{"formula": "Li4AlBO2N2", "sg": "Pmmn, no. 59", "xc": "r²SCAN", "cell volume [Å³]": 206.0, "number of atoms in the cell": 20}
{"formula": "BeHg2O3", "sg": "Imm2, no. 44", "xc": "PBEsol+D3(BJ)", "cell volume (12 atoms) [Å³]": 150.8}
{"formula": "Mn2RuNbO6", "sg": "R3, no. 146", "xc": "MACE-MPA-0 (machine-learned potential)", "remark": "not the ground state", "cell volume (hexagonal axes, Z = 3) [Å³]": 351.8, "volume per atom [Å³]": 11.73}
{"formula": "Cu2ZrSe3", "sg": "C2/m, no. 12", "xc": "r²SCAN", "cell volume (24 atoms) [Å³]": 509.5}
{"formula": "Nb3PbC", "sg": "Cmcm, no. 63", "xc": "r²SCAN", "cell volume [Å³]": 341.8, "number of atoms in the cell": 20, "volume per atom [Å³]": 17.09}
{"formula": "CaCuZn2Se4", "sg": "I-42m, no. 121", "xc": "PET-MAD-S 1.6 (machine-learned potential)", "cell volume [Å³]": 398.9, "number of formula units Z": 2}
{"formula": "ZrTi2N3", "sg": "Immm, no. 71", "xc": "PBEsol", "cell volume [Å³]": 122.4, "number of formula units Z": 2}
{"formula": "CaSiO3", "sg": "R-3c", "xc": "PET-OMat-S (machine-learned potential)", "cell volume (hexagonal axes, 30 atoms) [Å³]": 426.3}